formula & space group & case & theory & remark & result \\
\hline
TiSi$_{2}$(111) (Fddd)/BaZnF$_{4}$(110) (Cmc2$_{1}$) & - & - & r2SCAN+rVV10 & this method failed a lab check: work of separation & ideal work of separation (W$_{sep}$) 0.70 J m-2 \\
ReRh$_{2}$Pt$_{2}$ & I4/mmm & - & DFT (r2SCAN) & - & partial DOS of Re 5d states at E$_{F}$ per eV and Re atom 0.70; partial DOS of Rh 4d states at E$_{F}$ per eV and Rh atom 0.89; partial DOS of Pt 5d states at E$_{F}$ per eV and Pt atom 0.96 \\
Co$_{3}$Rh & Fm$\bar{3}$m & - & DFT (r2SCAN) & - & net magnetization 1.74 μ_B/atom \\
BiInO$_{3}$(100) (Pna2$_{1}$)/CaHBr(001) (P4/nmm), fit 2 & - & - & r2SCAN+rVV10 & - & ideal work of separation (W$_{sep}$) 0.257 J m-2; closest atomic contact across the interface 3.03 Å; interface dipole potential step ΔV 0.0772 eV \\
NH$_{4}$Cu(HSeO$_{3}$)$_{2}$Cl & Pnma & - & DFT (r2SCAN) & - & H–O nearest-neighbor distance 1.01 Å; N–H nearest-neighbor distance 1.02 Å; Se–O nearest-neighbor distance 1.70 Å; Cu–O nearest-neighbor distance 1.94 Å; H–Cl nearest-neighbor distance 2.18 Å \\
TaVS & P2$_{1}$/c & - & DFT (r2SCAN) & - & partial DOS of Ta 5d states at E$_{F}$ per eV and Ta atom 0.49; partial DOS of V 3d states at E$_{F}$ per eV and V atom 0.92; partial DOS of S 3p states at E$_{F}$ per eV and S atom 0.037 \\
Ta$_{3}$Tc & P4/nmm & - & DFT (r2SCAN) & - & modulus of elasticity in shear 109 GPa; modulus of elasticity 282 GPa \\
Ti2TaAl3 & Pmmm & - & DFT (PBEsol) & - & atomic volume 16.0 Å³/atom \\
MgHfF$_{6}$ & Fm$\bar{3}$m & - & DFT (r2SCAN) & has imaginary modes & optical dielectric constant 1.93; ε$_{ion}$ 3.23; RI 1.39; refractive index anisotropy (Δn) 0.000; electronic zero-frequency reflectivity R(0) 0.027; electronic polarizability 7.10 Å³ per formula unit \\
I4/mmm ZrH2(101) on I4/mmm Sr3Ti2O7(001) & - & - & r2SCAN+rVV10 & this method failed a lab check: work of separation & ideal work of separation (W$_{sep}$) 0.98 J m-2 \\
ScZrZn$_{2}$ & P4/mmm & - & SevenNet-0 (machine-learned potential) & - & atomic volume 18.9 Å³/atom \\
PbHfO3/SrHf0.75Sn0.25O3 on SrHf0.75Sn0.25O3(001) & - & - & a dielectric-dependent hybrid + SOC & this method failed a lab check: barrier for electrons & conduction band step from PbHfO$_{3}$ to SrHf$_{0.75}$Sn$_{0.25}$O$_{3}$ 1.738 eV \\
CdSn$_{2}$I$_{6}$ & C2/m & - & PET-OMAD-S+D3(BJ) (machine-learned potential) & - & ΔE$_{f}$ -0.86 eV atom⁻¹ \\
CeThNi$_{2}$Ge$_{2}$ & P$\bar{3}$m1 & - & DFT (r2SCAN) & - & ΔE$_{f}$ -0.78 eV atom⁻¹ \\
SrZn$_{2}$O$_{3}$ & Cmmm & - & DFT (r2SCAN) & - & min. optical phonon freq. at Γ (imag. as negative) -97.80 1/cm \\
BaSr2CaSe4 & P2/m & - & r2SCAN + SOC & - & r2SCAN band gap with spin-orbit coupling 2.34 eV \\
Hf$_{3}$CoAl$_{3}$Si$_{2}$ & P$\bar{6}$2m & - & DFT (r2SCAN) & - & CIELAB lightness L* 78; a* coordinate in CIELAB color space 0.00; CIELAB b* 2; C*$_{ab}$ 2 \\
Rb$_{2}$TbTmTe$_{4}$ & P2/m & - & r2SCAN+rVV10 & - & density-of-states mass of conduction electrons 1.1 mₑ; conduction-band effective DOS at 300 K 2.8e+19 cm⁻³; ΔE to next CB 0.01 eV; m$_{h}$* 0.51 mₑ; hole DOS effective mass 1.0 mₑ; effective density of states for holes at T = 300 K 2.7e+19 cm⁻³ \\
La4Bi2PTe & P2/m & - & r2SCAN+rVV10 & - & 46 component of the elastic stiffness tensor in Voigt notation 20.5 GPa \\
RuTeSe & P2$_{1}$/c & Ru-99 Moessbauer spectrometry & DFT (r2SCAN) & - & ruthenium isomer shift referenced to metallic ruthenium -0.55 mm/s; signed quadrupole coupling constant (QCC) of Ru -0.32 mm/s; principal EFG component V$_{zz}$ at the Ru site -4.09 ×10²¹ V/m²; quadrupole asymmetry parameter for ruthenium 0.85 \\
AgBi4F13 & I-4 & - & DFT (r2SCAN) & - & highest polar longitudinal optical phonon frequency 458 1/cm \\
BaVP & P4/nmm & - & r2SCAN+rVV10 & - & normalized volume derivative of the magnetic moment, (V/M)(dM/dV) 1.63; B 32.3 GPa \\
claudetite I (As$_{2}$O$_{3}$) & - & - & r2SCAN+rVV10 shifted to the HSE06 gap & - & E$_{onset}$ (direct absorption, α = 1/μm) 5.28 eV; calculated absorption threshold measured from the band-gap energy 0.26 eV; E$_{onset}$ (direct absorption, α = 10/μm) 5.41 eV; α$_{direct}$ at λ = 589 nm 0.00 per μm; ideal PCE at 0.5 μm absorber thickness (direct transitions only) 0.0 % \\
K$_{2}$S$_{3}$ & Cmc2$_{1}$ & temp. 300 K & r2SCAN+rVV10 & - & frequency ω at which the normalized cumulative κ$_{L}$ of 100 nm grains reaches 50% 52 1/cm; frequency ω at which the normalized cumulative κ$_{L}$ of 100 nm grains reaches 90% 107 1/cm \\
Sr$_{3}$S$_{2}$Cl$_{2}$ & C2/m & - & r2SCAN+rVV10 shifted to the HSE06 gap & - & long-wavelength refractive index 1.82; optical dielectric constant 3.31; refractive index at 589 nm 1.86; Δn (long-wavelength limit) 0.051; birefringence at a wavelength of 589 nm 0.060; Abbe coefficient 25 \\
Ni4GeSi & Pnma & - & DFT (r2SCAN) & - & ε$_{2}$^inter(0.5 eV) 31; ε$_{2}$^inter(0.75 eV) 37; ε$_{2}$^inter(1 eV) 33; ε$_{2}$^inter(1.25 eV) 33; ε$_{2}$^inter(1.5 eV) 33; ε$_{2}$^inter(2 eV) 22 \\
ordered Mg$_{0.5}$Zn$_{0.5}$Te & P3m1 & hole transport & r2SCAN + SOC & - & highest power factor normalised by the relaxation time at 300 K with a Seebeck coefficient of magnitude no less than 100 microvolts per K 5.7 ×10¹⁰ W/(m K² s) \\
RuCu & C2/m & - & DFT (r2SCAN) & - & atomic volume 12.5 Å³/atom \\
YCrBr$_{6}$ & C2 & - & hybrid DFT (HSE06) & - & calculated energy band gap 3.02 eV \\
Zr$_{4}$InC$_{2}$Se & P$\bar{6}$m2 & - & DFT (r2SCAN) & - & bare intraband plasma frequency ħω_p 3.03 eV; smallest principal Drude plasma energy ħω_p 1.93 eV; energy of the lowest plasmon mode 18.41 eV; fraction of incident sunlight absorbed by an opaque specimen 49 %; T$_{lum}$ (film thickness 10 nm) 30 %; bandwidth of hyperbolic dispersion 0.00 eV \\
Zr$_{4}$IrGa & I422 & - & DFT (PBEsol) & - & bulk modulus K 136 GPa \\
Zr$_{2}$ON$_{2}$ & Cc & - & DFT (r2SCAN) & - & CBM effective mass 1.50 mₑ \\